Simulation summary

Q: What does r²SCAN + spin-orbit coupling give for potassium aluminum tungstate (No. 164)?
A: The spin splitting of the valence band is 0.00 meV, the k-linear spin-splitting coefficient of the valence band is 0.00 eV Å, the spin splitting of the conduction band is 0.00 meV and the linear spin-splitting coefficient of the conduction band is 0.00 eV Å.

Q: What does DFT-r2SCAN give for Ca6PtAg3 (No. 11)?
A: The nearest-neighbour Ag–Ag distance is 2.83 Å, the Ca–Pt nearest-neighbor distance is 2.95 Å, the Ca–Ag nearest-neighbor distance is 2.98 Å and the Pt–Ag nearest-neighbor distance is 2.98 Å.

Q: What does r²SCAN+rVV10 shifted to the HSE06 gap give for C14H18O7 (No. 4)?
A: The index of refraction at 15° to the a-axis for a wavelength of 589 nm is 1.60, the n (E ∥ b, λ = 589 nm) is 1.64 and the principal refractive index at 589 nm (axis inclined 27° to c) is 1.73.

Q: What does r²SCAN+rVV10 give for DyZrSb (I4/mmm)?
A: The ρλ figure of merit along the worst transport axis is 30.2 ×10⁻¹⁶ Ω m².

Q: What does DFT-r2SCAN give for Bi3RhZrIr3O14 (No. 166) (remark: the magnetic order is undecided)?
A: The energy change from FM to the most stable non-FM ordering is 2 meV per magnetic atom.

Task: estimate the r²SCAN+rVV10 shifted to the HSE06 gap result for C11H10N2O (No. 9).
Answer: photon energy at which the direct absorption coefficient reaches 1 μm⁻¹ 4.68 eV, calculated E_onset − Eg 0.10 eV, photon energy at which the direct absorption coefficient reaches 10 μm⁻¹ 4.68 eV, direct contribution to the absorption coefficient at 589 nm 0.00 per μm and ideal PCE at 0.5 μm absorber thickness (direct transitions only) 0.0 %

Task: estimate the r²SCAN+rVV10 result for F-43m TaRuSb (110)/I4/mmm Ba2ZrO4 (001).
Answer: W_sep 1.52 J/m^2, closest atomic contact across the interface 1.87 Å and interface dipole 4.24 eV

Task: estimate the DFT-r2SCAN result for BaMgGa2Al2 (No. 164).
Answer: CIELAB lightness 81, redness (a*) -1, yellowness (b*) -1 and C* (CIELAB color) 2

Q: What does G₀W₀@r²SCAN give for Cs3RbTlAl3S8 (No. 5) (start: r²SCAN)?
A: The minimum direct G0W0 band gap (r2SCAN starting point) is 4.16 eV and the difference between the direct and fundamental band gaps (G0W0 from r2SCAN) is 0.00 eV.

Q: What does r²SCAN shifted to the HSE06 gap give for BaLaCuO2(BO3) (No. 100)?
A: The ordinary refractive index at 589 nm is 2.24 and the index of refraction for c-polarized light (589 nm) is 1.89.

Q: What does DFT-HSE06 give for Ca4N2Te (No. 63)?
A: The calculated band gap Eg is 1.56 eV.

Q: What does r²SCAN+rVV10 give for TlPbSnBr6 (No. 163)?
A: The V/N is 36.6 Å^3/atom.

Task: estimate the r²SCAN+D3(BJ)-ATM result for Rb2TlPO4 (No. 44).
Answer: lowest ω_opt(Γ) (< 0 if imaginary) 29.73 cm^-1, mean clamped-ion dielectric constant 3.045 and isotropically averaged refractive index n(λ → ∞) 1.745

Task: estimate the DFT-r2SCAN result for Cu2AgZn2Al2 (No. 12).
Answer: nearest-neighbour Zn–Zn distance 2.56 Å, Cu–Zn nearest-neighbor distance 2.57 Å, Cu–Al nearest-neighbor distance 2.60 Å and Ag–Al nearest-neighbor distance 2.74 Å

Task: estimate the DFT-r2SCAN result for Nb2PdSn (No. 71).
Answer: shear modulus of elasticity 49.9 GPa, E 137 GPa, transverse contraction ratio 0.37, ρ_calc 9.67 g/cm³, modulus of hydrostatic compression 174 GPa and AU 6.3

Q: What does DFT-r2SCAN give for Be3GePN5 (No. 81)?
A: The V/N is 8.3 Å^3/atom.